Simulation summary

Task: estimate the r2SCAN result for triclinic TaV3Mo6 (space group P-1, no. 2).
Answer: total DOS at the Fermi energy calculated with SOC 0.60 per eV per atom

Task: estimate the r2SCAN result for monoclinic Sr5Pt2Ga5 (space group C2/m, no. 12).
Answer: total DOS at the Fermi energy calculated with SOC 0.82 per eV per atom

Q: What does r2SCAN give for tetragonal Sr2Rh4PtSn3 (space group P-4m2, no. 115)?
A: The total DOS at the Fermi energy calculated with SOC is 0.37 per eV per atom.

Q: What does r2SCAN give for cubic Hf2MoCu (space group Fm-3m, no. 225)?
A: The total DOS at the Fermi energy calculated with SOC is 0.67 per eV per atom.

Q: What does r2SCAN+U give for Sr3Fe2PtO9 (space group P-3m1)?
A: The total DOS at the Fermi energy calculated with SOC is 0.37 per eV per atom.

Q: What does r2SCAN give for tetragonal Zr4GaSb (space group P4/mcc, no. 124)?
A: The total DOS at the Fermi energy calculated with SOC is 0.51 per eV per atom.

Task: estimate the r2SCAN result for hexagonal Ca3Sn (space group P6_3/m, no. 176).
Answer: total DOS at the Fermi energy calculated with SOC 0.30 per eV per atom

Task: estimate the r2SCAN result for cubic Mg4Ir7Ge6 (space group Im-3m, no. 229).
Answer: total DOS at the Fermi energy calculated with SOC 0.39 per eV per atom

Task: estimate the r2SCAN result for orthorhombic ScPdPtAg (space group Pmmm, no. 47).
Answer: total DOS at the Fermi energy calculated with SOC 0.15 per eV per atom

Q: What does r2SCAN give for cubic Ba2LuReO6 (space group Fm-3m, no. 225)?
A: The total DOS at the Fermi energy calculated with SOC is 0.37 per eV per atom.

Q: What does r2SCAN+rVV10 give for tetragonal Ag2HgSiTe4 (space group I-42m, no. 121)?
A: The total DOS at the Fermi energy calculated with SOC is 0.003 per eV per atom.

Q: What does r2SCAN+rVV10 give for Sr5Pd2Bi5 (space group C2/m)?
A: The total DOS at the Fermi energy calculated with SOC is 0.22 per eV per atom.

Q: What does r2SCAN give for trigonal AgPt2O6 (space group P-31m, no. 162)?
A: The total DOS at the Fermi energy calculated with SOC is 0.64 per eV per atom.

Task: estimate the r2SCAN result for tetragonal La3O4Te (space group P4/mmm, no. 123).
Answer: total DOS at the Fermi energy calculated with SOC 0.30 per eV per atom

Q: What does r2SCAN give for Sc6IrAs2 (space group P-62m)?
A: The total DOS at the Fermi energy calculated with SOC is 0.55 per eV per atom.

Q: What does r2SCAN give for Ca3Mg2Au3 (space group P63/mcm)?
A: The total DOS at the Fermi energy calculated with SOC is 0.51 per eV per atom.

Task: estimate the r2SCAN result for monoclinic TaCoP (space group P2_1/m, no. 11).
Answer: total DOS at the Fermi energy calculated with SOC 0.62 per eV per atom and cohesive energy with SOC 5.93 eV/atom

Task: estimate the r2SCAN result for orthorhombic HfCrCo (space group Imma, no. 74).
Answer: total DOS at the Fermi energy calculated with SOC 0.69 per eV per atom and cohesive energy with SOC 4.82 eV/atom

Q: What does r2SCAN give for Ca6In5Sn (space group Cmmm)?
A: The total DOS at the Fermi energy calculated with SOC is 0.44 per eV per atom.

Q: What does r2SCAN give for Au10ZnIn6 (space group C2/m)?
A: The total DOS at the Fermi energy calculated with SOC is 0.29 per eV per atom.

Q: What does r2SCAN give for Hf4GaGeC2 (space group P-6m2)?
A: The total DOS at the Fermi energy calculated with SOC is 0.31 per eV per atom.

Q: What does r2SCAN give for cubic MnCoIrAl (space group F-43m, no. 216)?
A: The total DOS at the Fermi energy calculated with SOC is 0.31 per eV per atom and the cohesive energy with SOC is 5.04 eV/atom.

Task: estimate the r2SCAN result for orthorhombic Hf2TaCo2 (space group Immm, no. 71).
Answer: total DOS at the Fermi energy calculated with SOC 0.82 per eV per atom and cohesive energy with SOC 5.95 eV/atom

Q: What does r2SCAN give for monoclinic Sc4Zr2Sn3C3 (space group C2/c, no. 15)?
A: The total DOS at the Fermi energy calculated with SOC is 0.30 per eV per atom.

Task: estimate the r2SCAN result for orthorhombic Sr2Pd3Sb2As (space group Immm, no. 71).
Answer: total DOS at the Fermi energy calculated with SOC 0.29 per eV per atom

Q: What does r2SCAN+rVV10 give for monoclinic GeIrS3 (space group P2_1/m, no. 11)?
A: The total DOS at the Fermi energy calculated with SOC is 0.25 per eV per atom.

Q: What does r2SCAN give for orthorhombic Sr5Pb4 (space group Pnma, no. 62)?
A: The total DOS at the Fermi energy calculated with SOC is 0.85 per eV per atom.

Task: estimate the r2SCAN result for tetragonal Mg5Rh4Ir (space group P4/mmm, no. 123).
Answer: total DOS at the Fermi energy calculated with SOC 0.56 per eV per atom and cohesive energy with SOC 4.02 eV/atom

Task: estimate the r2SCAN result for CaAcMg2 (space group Fm-3m).
Answer: total DOS at the Fermi energy calculated with SOC 0.99 per eV per atom

Q: What does r2SCAN+rVV10 give for cubic V4SbTe8 (space group F-43m, no. 216)?
A: The total DOS at the Fermi energy calculated with SOC is 0.72 per eV per atom.

Task: estimate the r2SCAN+rVV10 result for orthorhombic Ba7Ga4Sb9 (space group Pmmn, no. 59).
Answer: total DOS at the Fermi energy calculated with SOC 0.03 per eV per atom

Task: estimate the r2SCAN result for NbPd7Sb2 (space group I4/mmm).
Answer: total DOS at the Fermi energy calculated with SOC 0.65 per eV per atom